Calculated properties

Ag₂F₃ [R-3c, #167] (started as R-3) was studied in HISS (remark: doubtful: it includes the strain energy of another functional's geometry), where its energy relative to the R-3c structure equals -0.020 meV/atom.